First-principles data

| Compound | Space group | Case | Functional | Result |
|---|---|---|---|---|
| TiTaO4 | I4_1md | - | r2SCAN+rVV10 | formation energy -3.20 eV/atom |
| Mg3NiO4 | Pm-3m | start: r²SCAN | G0W0@r2SCAN | band gap by G0W0 from r2SCAN 4.50 eV; least direct gap within one spin by G0W0 from r2SCAN 4.51 eV; splitting of the conduction edge between the spins by G0W0 from r2SCAN 0.00 eV; splitting of the valence edge between the spins by G0W0 from r2SCAN 0.00 eV |
| HfTa2VO8 | C222 | at 6 GPa | DFT (r2SCAN) | density of states within about 0.4 eV of the Fermi level 0.274 states/eV per atom; spin polarisation near the Fermi level 81.75 %; largest spin moment on one atom 2.353 μB |
| C3H9N9O2 | P2_1 | - | r2SCAN+rVV10 | elastic constant (C44) 16.2 GPa; elastic constant (C55) 5.4 GPa; elastic constant (C66) 6.7 GPa; elastic constant (C15) 1.0 GPa; elastic constant (C25) 0.0 GPa; elastic constant (C35) 10.5 GPa |